At the r²SCAN level, RbAg5Se3 (#125) shows an ω_p of 0.60 eV, a root mean square (RMS) electron velocity on the Fermi surface of 2.42 ×10⁵ m/s, a bulk resistivity × electron mean free path of 448 ×10⁻¹⁶ Ω m², a minimum plasma frequency of 0.50 eV, a highest plasma frequency ω_p in any direction of 0.64 eV and a ρλ along the most favorable axis of 369 ×10⁻¹⁶ Ω m².
According to HSE, Si on Ga's site next to interstitial H in zinc-blende GaP (F-43m) has a pairing energy (energy released on pairing) for E_F at the VBM of -0.31 eV, a pairing energy (energy released on pairing) for E_F at midgap of 0.76 eV, a pairing energy (energy released on pairing) for E_F at the CBM of 1.11 eV and a pairing energy (energy released on pairing) for neutral pair from neutral constituents of 2.39 eV.
According to r²SCAN, La2Mg4NiCu (#38) has a dimensionless electron–phonon coupling (EPC) strength λ of 0.33, a proportion of the total e-ph coupling strength λ carried by the three lowest-lying branches of 34 %, a critical temperature for superconductivity of 0.00 K, a T_c^aniso of 0.00 K, a phonon-enhanced Sommerfeld coefficient of 12 mJ/(K² mol of formula units) and an electronic density of states N(E_F) for both spin directions of 0.48 per eV per atom.
According to r²SCAN+rVV10, Tl3Y2ScTe6 (C2/m) has an E above hull of 5 meV per atom, a cohesive energy (E_coh) of 4.10 eV/atom, a density of 6.69 g/cc and a spin-orbit-corrected formation energy per atom of -1.145 eV/atom.
According to r²SCAN, Nb8In (#139) has a Drude plasma energy of 4.5 eV, a Fermi-surface rms of the electron group velocity of 0.38 ×10⁶ m/s, a logarithmic average phonon frequency ω_log of 14 meV, a root-mean-square phonon energy ħω_2 weighted by electron–phonon coupling of 17 meV, a λ⟨ω²⟩ of 270 meV² and a phonon energy ħω where cumulative λ(ω) reaches λ/2 of 15 meV.
According to r²SCAN, CoPd6Ag (P4/mmm) has a largest sphere-integrated spin magnetic moment of 2.34 μ_B.
According to r²SCAN+rVV10 shifted to the HSE06 gap, C2H9B3Cl2N4 (P-1) has a photon energy at which the direct absorption coefficient reaches 1 μm⁻¹ of 5.53 eV, a theoretical optical absorption onset relative to E_g of 0.11 eV, a photon energy at which the direct absorption coefficient reaches 10 μm⁻¹ of 6.29 eV, an α_dir(589 nm) of 0.00 per μm and a photovoltaic efficiency limit of a 0.5 μm film from direct optical transitions of 0.0 %.
According to PET-OMat-S (machine-learned potential), TaCoSn (#189) (remark: without LO-TO splitting) has a highest optical phonon frequency at Γ of 272 1/cm.
According to r²SCAN+U, CaNi2O4 (P2/c) has a Weiss constant θ of 10 K.
According to r²SCAN, Y8ZnSe4S3 (#166) has a mean Y Bader volume of 16.0 Å³, a mean Zn Bader volume of 31.2 Å³, a mean Se Bader volume of 31.6 Å³ and a mean S Bader volume of 27.8 Å³.
According to r²SCAN+rVV10, Sb-121 Moessbauer spectrometry of K3ScSb2Se6 (#12) has a Sb isomer shift δ (vs. InSb) of -8.26 mm/s, a Sb quadrupole coupling constant of 0.37 mm/s, a V_zz(Sb) of -0.84 ×10²¹ V/m² and an asymmetry parameter of the electric field gradient at Sb of 0.03.
At the r²SCAN level, Bi2TeO6 (#14) (for T = 300 K) shows a 50% thermal conductivity accumulation frequency of 36 1/cm and a 90% thermal conductivity accumulation frequency of 150 1/cm.
According to r²SCAN, YPtAs (#194) has an incompressibility of 122 GPa.
At the r²SCAN+rVV10 level, Sc2OBr2 (#12) shows an electron effective mass m* of 2.80 m_0.
According to GW (G0W0@HSE06), KAg3ZnC6N6 (#149) (in the KAg3CdC6N6 lattice) has a theoretical VBM–CBM gap of 5.52 eV.
At the r²SCAN level, lithium ytterbium polyphosphate (#15) (for T = 300 K) shows a phononic part of the thermal conductivity of 2.1 W/(m·K), a phonon thermal conductivity of the isotopically pure crystal of 2.1 W/(m·K), a lattice thermal conductivity κ_L for 100 nm grains of 1.7 W/(m·K), a thermal diffusivity due to phonons of 1.0 mm²/s, a volumetric heat capacity at constant volume of 2.14 MJ/(m³ K) and a C_v-weighted anharmonic phonon linewidth as % of frequency of 1.9.
According to r²SCAN, PtSc6O12 (#148) has an average phonon frequency of the Pt atoms of 202 1/cm, an average phonon frequency of the Sc atoms of 260 1/cm and an average phonon frequency of the O atoms of 427 1/cm.
At the PET-OMat-S (machine-learned potential) level, HfPdAgAl (F-43m) shows a lowest zone-centre optic mode frequency (negative when imaginary) of 93.36 1/cm.
At the r²SCAN level, MgAl2S4 (Pnma) shows a formation energy per atom of -1.40 eV/atom.
At the r²SCAN level, YMgAu4Ga2 (R-3m) shows an interband imaginary permittivity ε″ at 3 eV of 12 and an interband imaginary permittivity ε″ at 5 eV of 6.1.
At the r²SCAN level, Sc2AgSn4 (#139) shows a DOS at E_F of 0.44 per eV per atom.
At the r²SCAN level, Nb3Ta2Mo4 (#164) shows a density of 11.26 g/cc, a mean nearest-neighbour distance of 2.742 Å, a cell parameter a of 4.555 Å, a cell length c of 8.408 Å and an average distance from the Ta site to its 14 nearest neighbors of 2.977 Å.
According to r²SCAN+rVV10 shifted to the HSE06 gap, Sr4SbSe2Cl (#139) has an index of refraction at 589 nm for light polarized perpendicular to the c-axis of 2.71 and a refractive index at 589 nm for light polarized along c of 2.66.
According to HSE, Ba7Bi(BO3)6 (#148) has a max. abs. magnetic moment per Bi atom (within atomic spheres) of 0.11 μ_B.